TiNbCo$_2$Cu [Ama2]
functional: DFT-HSE06
volume of the conventional unit cell: 536.3 Å³
number of atoms in the cell: 40
volume per atom: 13.41 Å³